According to r2SCAN, zirconium-copper glass (76 at.% Zr and 24 at.% Cu) (remark: a learned potential made the glass; not converged) has a Seebeck coefficient at 300 K of 2.2 μV/K.